{"formula": "Cr3Fe3Ge2", "sg": "Amm2", "xc": "PBEsol", "conventional cell volume (Z = 2) [Å³]": 185.8}
{"formula": "beta-CuBr", "sg": "P63mc", "xc": "r2SCAN+rVV10", "conventional cell volume [Å³]": 88.64, "number of atoms in the cell": 4}
{"formula": "sodium tricyanomelaminate trihydrate", "sg": "P-62c", "xc": "r2SCAN+rVV10", "conventional cell volume (Z = 2) [Å³]": 572.9}
{"formula": "Nb2MoRh", "sg": "P42/mmc", "xc": "PBE", "conventional cell volume (8 atoms) [Å³]": 132.6}
{"formula": "Y4P3Bi", "sg": "Pm-3m", "xc": "PBEsol", "conventional cell volume (Z = 1) [Å³]": 192.8, "volume per atom [Å³]": 24.10}
{"formula": "BaCuPd2O4", "sg": "Ama2", "xc": "MACE-MPA-0 (machine-learned potential)", "conventional cell volume [Å³]": 428.4, "number of formula units Z": 4}
{"formula": "Pu2InGa", "sg": "P4/mmm", "xc": "LDA", "conventional cell volume [Å³]": 83.00, "number of formula units Z": 1}
{"formula": "(H3O)Cl·H2O", "sg": "Pm", "xc": "r2SCAN+rVV10", "conventional cell volume (Z = 1) [Å³]": 82.16}
{"formula": "Nb6FeRh", "sg": "Pm-3", "xc": "r2SCAN", "conventional cell volume [Å³]": 134.9, "number of formula units Z": 1}
{"formula": "Cs4Ag2BiSb", "sg": "Amm2", "xc": "r2SCAN+rVV10", "conventional cell volume (Z = 2) [Å³]": 666.9, "volume per atom [Å³]": 41.68}
{"formula": "Ca4Cu3Ag", "sg": "Pmm2", "xc": "r2SCAN", "conventional cell volume (Z = 1) [Å³]": 195.7, "volume per atom [Å³]": 24.46}
{"formula": "SnGe12Si3", "sg": "P3m1", "xc": "PET-MAD-S 1.6 (machine-learned potential)", "conventional cell volume [Å³]": 369.3, "number of formula units Z": 1}
{"formula": "Mg2SbBr", "sg": "R3m", "xc": "r2SCAN+rVV10", "conventional cell volume (hexagonal axes) [Å³]": 385.0, "number of formula units Z": 3, "volume per atom [Å³]": 32.09}
{"formula": "CrTaMoO6", "sg": "C2/c", "xc": "r2SCAN+U", "conventional cell volume [Å³]": 394.6, "number of atoms in the cell": 36}
{"formula": "CsNa2H3", "sg": "Immm", "xc": "r2SCAN+D3(BJ)", "conventional cell volume [Å³]": 228.8, "number of atoms in the cell": 12}
{"formula": "Y6C3Se2S", "sg": "C2/m", "xc": "vdW-DF3-opt1", "conventional cell volume [Å³]": 462.2, "number of atoms in the cell": 24}
{"formula": "Sn2MoS3Te3", "sg": "P3m1", "xc": "optB86b-vdW", "conventional cell volume (9 atoms) [Å³]": 224.3}
{"formula": "Y5GaN6", "sg": "P2/m", "xc": "MACE-MPA-0 (machine-learned potential)", "conventional cell volume (Z = 1) [Å³]": 170.6}
{"formula": "GePb2C3", "sg": "C2/m", "xc": "PBEsol", "conventional cell volume (Z = 4) [Å³]": 407.9, "volume per atom [Å³]": 17.00}
{"formula": "BeAg2SnS4", "sg": "I-42m", "xc": "PBEsol", "conventional cell volume [Å³]": 328.1, "number of formula units Z": 2}
{"formula": "TiTaNb2N4", "sg": "P3m1", "xc": "r2SCAN+D3(BJ)", "conventional cell volume (Z = 1) [Å³]": 81.96}
{"formula": "CaZrV2O8", "sg": "I-4m2", "xc": "PET-OMat-S (machine-learned potential)", "conventional cell volume [Å³]": 313.8, "number of formula units Z": 2, "volume per atom [Å³]": 13.08}
{"formula": "Mg4Se3S", "sg": "P-43m", "xc": "PET-OMat-S (machine-learned potential)", "conventional cell volume [Å³]": 207.6, "number of formula units Z": 1}
{"formula": "B2 LaMg", "sg": "Pm-3m", "xc": "PBE", "conventional cell volume (Z = 1) [Å³]": 62.17}
{"formula": "Ge2NbAsTe5", "sg": "P3m1", "xc": "optB88-vdW", "conventional cell volume (9 atoms) [Å³]": 260.1}
{"formula": "HfRuI4Br2", "sg": "C2/m", "xc": "PET-MAD-S 1.6+D3(BJ) (machine-learned potential)", "conventional cell volume (Z = 2) [Å³]": 525.7}
{"formula": "Zr3Al2Ge", "sg": "Cmcm", "xc": "r2SCAN", "conventional cell volume (24 atoms) [Å³]": 468.2, "volume per atom [Å³]": 19.51}
{"formula": "CsCl-type iron monoaluminide", "xc": "r2SCAN", "conventional cell volume [Å³]": 23.11, "number of formula units Z": 1, "volume per atom [Å³]": 11.56}
{"formula": "DyRuAsO", "sg": "P4/nmm", "xc": "HSE06", "conventional cell volume [Å³]": 130.4, "number of atoms in the cell": 8}
{"formula": "3C-silicon carbide", "sg": "F-43m", "xc": "PBE", "conventional cell volume [Å³]": 83.99, "number of formula units Z": 4, "volume per atom [Å³]": 10.50}
{"formula": "K4Au4SeS7", "sg": "Imm2", "xc": "HSE06", "conventional cell volume (32 atoms) [Å³]": 828.2}
{"formula": "BiMgCdInO6", "sg": "R3", "xc": "r2SCAN", "conventional cell volume (hexagonal axes, Z = 3) [Å³]": 378.3, "volume per atom [Å³]": 12.61}